Compound & Symmetry & Theory & Remark & Result & experiment \\
\hline
SrAg2SiSe4 & I222 & r²SCAN+rVV10 & - & E$_{hull}$ 0.0 meV per atom; energy of cohesion 3.85 eV/atom; mass density 5.47 g/cc & - \\
rhombohedral KBaAu$_{3}$H$_{6}$ & R3 & DFT-r2SCAN & - & E$_{hull}$ 74 meV per atom; energy of cohesion 2.73 eV/atom; mass density 5.20 g/cc; spin-orbit-corrected formation energy per atom -0.264 eV/atom & - \\
stannite-type CoCu$_{2}$SiS$_{4}$ & - & DFT-r2SCAN & - & E$_{hull}$ 0.0 meV per atom; energy of cohesion 4.19 eV/atom; mass density 4.04 g/cc & density = 3.96 g/cm³ (tetragonal, calculated from X-ray cell) \\
triclinic LiC$_{5}$H$_{3}$O$_{4}$N$_{2}$·H$_{2}$O & P1 & r²SCAN+rVV10 & - & E$_{hull}$ 84 meV per atom; energy of cohesion 5.06 eV/atom; mass density 1.82 g/cc & - \\
orthorhombic zirconium phosphate tungstate & - & DFT-r2SCAN & - & E$_{hull}$ 5 meV per atom; energy of cohesion 6.44 eV/atom; mass density 3.83 g/cc; spin-orbit-corrected formation energy per atom -2.899 eV/atom & - \\
RaCeS3 & Pnma & r²SCAN+rVV10 & - & E$_{hull}$ 0.0 meV per atom; energy of cohesion 5.25 eV/atom; mass density 5.28 g/cc; spin-orbit-corrected formation energy per atom -2.206 eV/atom & - \\
Sm2PuN4 & Pbam & DFT-r2SCAN & 4f levels left out & E$_{hull}$ 0.0 meV per atom; mass density 9.69 g/cc; net magnetic moment excluding 4f moments 0.00 μB per formula unit & - \\
triclinic C$_{13}$H$_{8}$N$_{2}$O$_{5}$ & P$\bar{1}$ & r²SCAN+rVV10 & - & E$_{hull}$ 469 meV per atom; energy of cohesion 5.20 eV/atom; mass density 1.65 g/cc & - \\
monoclinic SrGa$_{2}$TiO$_{6}$ & C2/c & DFT-r2SCAN & - & E$_{hull}$ 105 meV per atom; energy of cohesion 5.59 eV/atom; mass density 4.40 g/cc & - \\
orthorhombic Li$_{2}$PbTiO$_{4}$ & Pmn2$_{1}$ & DFT-r2SCAN & - & E$_{hull}$ 79 meV per atom; energy of cohesion 5.14 eV/atom; mass density 5.32 g/cc; spin-orbit-corrected formation energy per atom -2.350 eV/atom & - \\
cubic Ca$_{3}$AsN & Pm$\bar{3}$m & DFT-r2SCAN & - & E$_{hull}$ 6 meV per atom; energy of cohesion 4.07 eV/atom; mass density 3.26 g/cc & - \\
SrV2F6 & P-31m & r²SCAN+U & - & E$_{hull}$ 28 meV per atom; mass density 3.78 g/cc & - \\
triclinic C$_{9}$H$_{7}$FO$_{2}$S & P$\bar{1}$ & r²SCAN+rVV10 & - & E$_{hull}$ 367 meV per atom; energy of cohesion 4.94 eV/atom; mass density 1.61 g/cc & - \\
Zr3Pt3Sb4 & I-43d & DFT-r2SCAN & - & E$_{hull}$ 64 meV per atom; energy of cohesion 5.34 eV/atom; mass density 10.61 g/cc; spin-orbit-corrected formation energy per atom -0.893 eV/atom & - \\
Ba3CoNb2O9 & P-3m1 & r²SCAN+U & - & E$_{hull}$ 0.0 meV per atom; mass density 6.45 g/cc & - \\
rhombohedral RbCr(CO$_{3}$)$_{2}$ & R$\bar{3}$ & r²SCAN+U & - & E$_{hull}$ 0.0 meV per atom; mass density 3.34 g/cc & - \\
trigonal RbTmSnI$_{6}$ & P312 & r²SCAN+rVV10 & 4f levels left out & E$_{hull}$ 34 meV per atom; mass density 4.56 g/cc; spin-orbit-corrected formation energy per atom -1.226 eV/atom & - \\
orthorhombic SrSnSe$_{2}$ & Pmn2$_{1}$ & r²SCAN+rVV10 & - & E$_{hull}$ 42 meV per atom; energy of cohesion 4.09 eV/atom; mass density 5.19 g/cc; spin-orbit-corrected formation energy per atom -1.385 eV/atom & - \\
monoclinic Li$_{2}$BaNb$_{2}$O$_{7}$ & C2/m & DFT-r2SCAN & - & E$_{hull}$ 18 meV per atom; energy of cohesion 6.07 eV/atom; mass density 5.17 g/cc & - \\
CsCuScCl5 & C2/c & r²SCAN+rVV10 & - & E$_{hull}$ 69 meV per atom; energy of cohesion 3.95 eV/atom; mass density 3.18 g/cc & - \\
triclinic BaCeAg$_{2}$Cl$_{8}$ & P$\bar{1}$ & r²SCAN+rVV10 & - & E$_{hull}$ 70 meV per atom; energy of cohesion 3.83 eV/atom; mass density 4.07 g/cc & - \\
triclinic C$_{10}$H$_{10}$Cl$_{10}$Cu$_{3}$N$_{2}$ & P$\bar{1}$ & r²SCAN+rVV10 & - & E$_{hull}$ 162 meV per atom; energy of cohesion 4.23 eV/atom; mass density 2.32 g/cc & - \\
rhombohedral InCrO$_{3}$ & R$\bar{3}$ & r²SCAN+U & - & E$_{hull}$ 42 meV per atom; mass density 6.36 g/cc & - \\
orthorhombic CsNaPbO$_{3}$ & Cmcm & DFT-r2SCAN & - & E$_{hull}$ 38 meV per atom; energy of cohesion 3.57 eV/atom; mass density 6.19 g/cc; spin-orbit-corrected formation energy per atom -1.351 eV/atom & - \\
Ra2VSe4 & P21/m & r²SCAN+rVV10 & - & E$_{hull}$ 5 meV per atom; energy of cohesion 4.42 eV/atom; mass density 6.13 g/cc; spin-orbit-corrected formation energy per atom -1.689 eV/atom & - \\
Ti2I3Cl & Pmn21 & r²SCAN+U+rVV10 & - & E$_{hull}$ 27 meV per atom; mass density 4.36 g/cc; spin-orbit-corrected formation energy per atom -1.194 eV/atom & - \\
orthorhombic BaMg$_{2}$Sb$_{2}$ & Pnma & r²SCAN+rVV10 & - & E$_{hull}$ 40 meV per atom; energy of cohesion 3.21 eV/atom; mass density 4.55 g/cc; spin-orbit-corrected formation energy per atom -0.918 eV/atom & BaMg2Sb2 (Al2CaSi2 type, P-3m1): density = 4.47 g/cm³ (X-ray density) \\
KIn2Sn2Cl7 & Imm2 & r²SCAN+rVV10 & - & E$_{hull}$ 114 meV per atom; energy of cohesion 3.12 eV/atom; mass density 3.22 g/cc; spin-orbit-corrected formation energy per atom -1.252 eV/atom & - \\
monoclinic iron tetraphosphide (FeP$_{4}$) & P2$_{1}$/c & DFT-r2SCAN & - & E$_{hull}$ 66 meV per atom; energy of cohesion 3.93 eV/atom; mass density 4.18 g/cc & FeP4 (monoclinic, P21/c): density = 4.13 g/cm³ (298 K, X-ray density) \\
rhombohedral CsYTeSe & R3m & r²SCAN+rVV10 & - & E$_{hull}$ 34 meV per atom; energy of cohesion 4.41 eV/atom; mass density 5.03 g/cc; spin-orbit-corrected formation energy per atom -1.821 eV/atom & - \\
RbCdGeAs2 & P-1 & r²SCAN+rVV10 & - & E$_{hull}$ 0.0 meV per atom; energy of cohesion 2.87 eV/atom; mass density 5.12 g/cc & - \\
tetragonal hafnium germanate (HfGeO$_{4}$) & I4$_{1}$/a & DFT-r2SCAN & - & E$_{hull}$ 0.0 meV per atom; energy of cohesion 6.43 eV/atom; mass density 8.44 g/cc; spin-orbit-corrected formation energy per atom -2.824 eV/atom & - \\